According to DFT (r2SCAN), tetragonal V3Fe (P4/mmm, tetragonal) has an electric field gradient (EFG) Vzz at iron nuclei of 3.41 ×10²¹ V/m² and an asymmetry parameter of the electric field gradient at Fe of 0.00.
According to DFT (r2SCAN), monoclinic ordered Zr2Se2.5S0.5 (C2/m, monoclinic) has a N_4d(EF) of Zr in states/(eV·Zr atom) of 0.44, a N_4p(EF) of Se in states/(eV·Se atom) of 0.10 and a N_3p(EF) of S in states/(eV·S atom) of 0.018.
At the DFT (r2SCAN) level, triclinic V3S5 (P-1, triclinic) shows a crystal density of 3.67 g/cm^3.
At the LDA+U level, monoclinic Ba3Zn2NiO6 (C2, monoclinic) shows a direction-averaged hole mass mh (harmonic mean) of 1.828 m_0 and a maximum local spin moment of 1.650 μ_B.
At the DFT (r2SCAN) level, hexagonal Gd3AlVS7 (P6_3, hexagonal) (at 600 K) shows a lattice contribution to the thermal conductivity parallel to a of 0.87 W/mK, a b-direction phonon thermal conductivity kph of 0.87 W/mK and a κL along c of 1.5 W/mK.
According to r2SCAN with HSE06 band edges, a Hg-on-Ag antisite in tetragonal AgCuHgGeS4 (I-4, tetragonal) (in the growth that favours it most) has a formation energy (charge +1, Fermi level at VBM) of -0.55 eV and a formation energy (charge 0, Fermi level at VBM) of 0.48 eV.
At the r2SCAN+U shifted to the HSE06 gap level, Ca2CeMoO6 (P21/c) shows a refractive index at 589 nm approximately along c* of 2.05, a refractive index along the b axis at 589 nm of 2.63 and a refractive index at 589 nm in a direction 8° from the a axis of 2.57.
According to r2SCAN+rVV10, Fm-3m Ir(110) on a P6_3/mmc Cd(10-10) substrate, coincidence cell 4 has a work of interfacial separation of 3.57 J/m^2, a shortest interfacial contact distance of 2.71 Å and a work function difference (Ir minus Cd) of 0.881 eV.